DFT results

Formula; System; Method; Surface ionisation energy [eV]
half-Heusler NbFeSb; (100) surface plane, top layer a half layer of Fe, then NbSb, from the bulk band edges; r2SCAN; 4.06